Computed values

* hexagonal hafnium disulfide (HfS2) (P63mc, no. 186): PBE+D3(BJ) cell volume V (Z = 2) 131.2 Å³
* Y2Ru2Ga3 (C2/m): DFT (r2SCAN) cell volume V 261.8 Å³, number of formula units Z 2
* trigonal VMo2Si3C6 (P3m1, no. 156): mBEEF cell volume V 134.1 Å³, number of atoms in the cell 12
* tetragonal Nb5In (P4/mmm, no. 123): DFT (PBEsol) cell volume V (6 atoms) 108.5 Å³
* monoclinic RbMo2Br4Cl3 (P2/c, no. 13): r2SCAN+rVV10 cell volume V (20 atoms) 546.0 Å³, volume per atom 27.30 Å³
* rhombohedral In2B5N6P (R3m, no. 160): DFT (r2SCAN) cell volume V (hexagonal axes) 388.8 Å³, number of formula units Z 3, volume per atom 9.258 Å³
* β-arsenic telluride: vdW-DF-cx cell volume V (hexagonal axes, 15 atoms) 411.0 Å³, volume per atom 27.40 Å³
* orthorhombic ordered Sn1.5Ge1.5N4 (Imm2, no. 44): r2SCAN+D3(BJ)-ATM cell volume V 322.0 Å³, number of atoms in the cell 28
* SiGe2N4 (P21/m): DFT (PBEsol) cell volume V (14 atoms) 164.1 Å³, volume per atom 11.72 Å³
* rock-salt indium nitride (Fm-3m, no. 225): rSCAN cell volume V (8 atoms) 100.3 Å³
* orthorhombic ordered MgSn0.5Si0.5N2 (Ama2, no. 40): PET-OMat-S (machine-learned potential) cell volume V (32 atoms) 401.8 Å³
* cubic CrAg3S4 (P-43m, no. 215): MACE-MPA-0 (machine-learned potential) cell volume V (Z = 1) 239.2 Å³
* rhombohedral LaHCl (R-3m, no. 166): r2SCAN+rVV10 cell volume V (hexagonal axes) 400.1 Å³, number of formula units Z 6
* tetragonal K2NaNbF6 (I4/m, no. 87): DFT (r2SCAN) cell volume V 306.4 Å³, number of formula units Z 2
* tetragonal hafnium oxide: PET-OMat-S+D3(BJ) (machine-learned potential) cell volume V (6 atoms) 66.16 Å³
* trigonal ordered In0.5Ga0.5Se (P3m1, no. 156): r2SCAN+D3(BJ) cell volume V (8 atoms) 215.3 Å³
* tetragonal ordered Sn0.75Ge0.25 (I-42d, no. 122): DFT (r2SCAN) cell volume V (16 atoms) 406.2 Å³, volume per atom 25.39 Å³
* Sc12V8C19 (P2/m): DFT (r2SCAN) cell volume V 442.6 Å³, number of formula units Z 1
* Ga4Al2N4SbP (Cm): hybrid DFT (HSE06) cell volume V 350.1 Å³, number of formula units Z 2
* Ti2GaAl3 (R-3m): DFT (PBEsol) cell volume V (hexagonal axes, 18 atoms) 278.4 Å³
* orthorhombic Rh2Zr3Cd (Fmmm, no. 69): mBEEF cell volume V 508.4 Å³, number of atoms in the cell 24
* rhombohedral CsRb2Au3As2 (R-3m, no. 166): DFT (r2SCAN) cell volume V (hexagonal axes, 24 atoms) 746.5 Å³
* hexagonal CdZnSSe (P63mc, no. 186): hybrid DFT (HSE06) cell volume V 194.4 Å³, number of formula units Z 2
* BaLaPt4 (F-43m): DFT (r2SCAN) cell volume V 492.6 Å³, number of atoms in the cell 24, volume per atom 20.53 Å³